{"formula": "CaGeN2", "sg": "R-3m, no. 166", "xc": "r2SCAN", "density [g/cm³]": 3.296, "mean distance to the nearest neighbour [Å]": 1.884, "lattice constant a [Å]": 3.760, "lattice constant c [Å]": 17.37, "mean distance from the Ge site to its 2 nearest neighbours [Å]": 1.683}
{"formula": "strontium molybdate", "sg": "I41/amd, no. 141", "xc": "PBE", "density [g/cm³]": 3.97, "energy above competing phases [meV/atom]": 9, "cohesive energy [eV/atom]": 5.97, "experiment": "SrMoO4 (I41/a): density = 4.662 g/cm³ (298 K)"}
{"formula": "mercuric iodate", "sg": "P21/c, no. 14", "xc": "r2SCAN+rVV10", "density [g/cm³]": 6.67, "energy above competing phases [meV/atom]": 15, "cohesive energy [eV/atom]": 2.69}
{"formula": "Au3NbSe4", "sg": "P-43m, no. 215", "xc": "r2SCAN", "density [g/cm³]": 7.45, "energy above competing phases [meV/atom]": 62, "cohesive energy [eV/atom]": 3.73}
{"formula": "Tl4MnI6", "sg": "Im-3m, no. 229", "xc": "r2SCAN+U+rVV10", "density [g/cm³]": 5.76, "energy above competing phases [meV/atom]": 89}
{"formula": "LaRhTe", "sg": "Pnma, no. 62", "xc": "r2SCAN", "density [g/cm³]": 8.23, "cohesive energy [eV/atom]": 5.16, "states at Fermi level [per eV per atom]": 0.033}
{"formula": "Zn4Fe4N7", "sg": "F-43m, no. 216", "xc": "r2SCAN", "density [g/cm³]": 5.27, "energy above competing phases [meV/atom]": 141, "cohesive energy [eV/atom]": 3.82, "states at Fermi level [per eV per atom]": 0.43}
{"formula": "RuP", "sg": "F-43m", "xc": "r2SCAN", "density [g/cm³]": 6.31, "energy above competing phases [meV/atom]": 248, "cohesive energy [eV/atom]": 5.22, "states at Fermi level [per eV per atom]": 0.40, "experiment": "RuP (Pnma): density = 8.194 g/cm³ (x-ray)"}